{"compound": "tetragonal Tb2Pd2Sn", "space_group": "P4/mbm", "method": "r2SCAN", "modulus of elasticity in shear [GPa]": 33.5, "E-modulus [GPa]": 90.0, "Poisson's ratio (μ)": 0.35, "D_calc [g/cm^3]": 9.84, "B [GPa]": 97.0, "elastic anisotropy index Aᵁ": 0.28}
{"compound": "trigonal Ba3Pt2Zn2As4", "space_group": "P-3m1", "method": "r2SCAN+rVV10", "modulus of elasticity in shear [GPa]": 33.1, "E-modulus [GPa]": 85.9, "Poisson's ratio (μ)": 0.30, "D_calc [g/cm^3]": 7.49, "B [GPa]": 70.0, "elastic anisotropy index Aᵁ": 0.29}
{"compound": "monoclinic CrP2S7", "space_group": "C2", "method": "r2SCAN+rVV10", "modulus of elasticity in shear [GPa]": 8.9, "E-modulus [GPa]": 23.4, "Poisson's ratio (μ)": 0.31, "D_calc [g/cm^3]": 2.31, "B [GPa]": 16.5, "elastic anisotropy index Aᵁ": 4.9}
{"compound": "triclinic C36H16N4O2", "space_group": "P-1", "method": "r2SCAN+rVV10", "modulus of elasticity in shear [GPa]": 5.4, "E-modulus [GPa]": 14.5, "Poisson's ratio (μ)": 0.34, "D_calc [g/cm^3]": 1.66, "B [GPa]": 14.2, "elastic anisotropy index Aᵁ": 6.8}
{"compound": "monoclinic Ag4CdFe2TiO8", "space_group": "C2/m", "method": "r2SCAN", "modulus of elasticity in shear [GPa]": 33, "E-modulus [GPa]": 93}
{"compound": "monoclinic Zr3Fe2Pd2As4", "space_group": "Pm", "method": "r2SCAN", "modulus of elasticity in shear [GPa]": 60.4, "E-modulus [GPa]": 156, "Poisson's ratio (μ)": 0.29, "D_calc [g/cm^3]": 7.70, "B [GPa]": 121, "elastic anisotropy index Aᵁ": 0.22}
{"compound": "trigonal ZnS", "space_group": "P3m1", "method": "r2SCAN", "modulus of elasticity in shear [GPa]": 35.7, "E-modulus [GPa]": 93.0, "Poisson's ratio (μ)": 0.30, "D_calc [g/cm^3]": 4.13, "B [GPa]": 78.4, "elastic anisotropy index Aᵁ": 0.16, "experiment": "ZnS (phase not stated): Young's modulus 76 GPa, Poisson's ratio 0.29 (CVD); ZnS (sphalerite, F-43m): shear modulus 32.3 GPa (isotropic polycrystalline average); ZnS (wurtzite, P63mc): density 4.102 g/cm³; ZnS (zincblende, F-43m): bulk modulus 77 GPa (low-temperature limit)"}
{"compound": "rhombohedral InSiS3", "space_group": "R-3", "method": "r2SCAN+rVV10", "modulus of elasticity in shear [GPa]": 21, "E-modulus [GPa]": 53}
{"compound": "α-rhombohedral B", "method": "r2SCAN", "modulus of elasticity in shear [GPa]": 210, "E-modulus [GPa]": 476, "Poisson's ratio (μ)": 0.13, "D_calc [g/cm^3]": 2.48, "B [GPa]": 215, "elastic anisotropy index Aᵁ": 0.25, "experiment": "B (phase not stated): shear modulus 201 GPa (ceramic, ultrasonic velocity), Young's modulus 400 GPa, Poisson's ratio 0.089, density 2.35 g/cm³ (298 K), bulk modulus 178 GPa"}
{"compound": "monoclinic CoNi3Ge4", "space_group": "Pm", "method": "r2SCAN", "modulus of elasticity in shear [GPa]": 74.9, "E-modulus [GPa]": 194, "Poisson's ratio (μ)": 0.29, "D_calc [g/cm^3]": 8.29, "B [GPa]": 156, "elastic anisotropy index Aᵁ": 1.7}
{"compound": "cubic BaRu4Sb12", "space_group": "Im-3", "method": "r2SCAN", "modulus of elasticity in shear [GPa]": 57.0, "E-modulus [GPa]": 144, "Poisson's ratio (μ)": 0.26, "D_calc [g/cm^3]": 8.07, "B [GPa]": 99.9, "elastic anisotropy index Aᵁ": 0.25}
{"compound": "tetragonal Dy2AlGe2", "space_group": "P4/mbm", "method": "r2SCAN", "modulus of elasticity in shear [GPa]": 55.9, "E-modulus [GPa]": 138, "Poisson's ratio (μ)": 0.24, "D_calc [g/cm^3]": 7.93, "B [GPa]": 86.9, "elastic anisotropy index Aᵁ": 0.75}
{"compound": "double perovskite NaCa2IO6", "method": "r2SCAN", "modulus of elasticity in shear [GPa]": 51.7, "E-modulus [GPa]": 130, "Poisson's ratio (μ)": 0.25, "D_calc [g/cm^3]": 4.27, "B [GPa]": 87.6, "elastic anisotropy index Aᵁ": 0.20}
{"compound": "orthorhombic Y3InS6", "space_group": "Cmc21", "method": "r2SCAN", "modulus of elasticity in shear [GPa]": 31.5, "E-modulus [GPa]": 81.8, "Poisson's ratio (μ)": 0.30, "D_calc [g/cm^3]": 4.03, "B [GPa]": 66.8, "elastic anisotropy index Aᵁ": 0.58}
{"compound": "cubic TiFeCo4", "space_group": "F-43m", "method": "r2SCAN", "modulus of elasticity in shear [GPa]": 82.7, "E-modulus [GPa]": 216, "Poisson's ratio (μ)": 0.31, "D_calc [g/cm^3]": 7.84, "B [GPa]": 189, "elastic anisotropy index Aᵁ": 1.1}
{"compound": "monoclinic Rb2Ba3I8", "space_group": "C2/m", "method": "r2SCAN+rVV10", "modulus of elasticity in shear [GPa]": 2, "E-modulus [GPa]": 6}